Computed values

At the PET-MAD-S 1.6 (machine-learned potential) level, Cd2Pb4Se3Te3 (C2) shows a unit cell volume of 736.3 Å³, a number of atoms in the cell of 24 and a volume per atom of 30.68 Å³.
According to BEEF-vdW, Ag2CS3 (P21/m) has a unit cell volume of 277.4 Å³, a number of formula units Z of 2 and a volume per atom of 23.12 Å³.
According to HSE06+D3, InKSe2 (C2/c) has a unit cell volume (Z = 16) of 1898 Å³ and a volume per atom of 29.65 Å³.
According to PET-MAD-S 1.6 (machine-learned potential), In3GaSb3As (Pm) has a unit cell volume of 267.2 Å³ and a number of formula units Z of 1.
At the optB88-vdW level, SSeTi (P3m1) shows a unit cell volume of 62.51 Å³ and a number of atoms in the cell of 3.
According to PBEsol, RbTe2Y (P-3m1) has a unit cell volume (Z = 1) of 145.5 Å³.
At the HSE06 level, Ta2Zr2CN (P3m1) shows a unit cell volume (Z = 1) of 89.16 Å³.
At the PBEsol level, Hg2MgTe4Zn (P3m1) shows a unit cell volume (8 atoms) of 261.2 Å³ and a volume per atom of 32.65 Å³.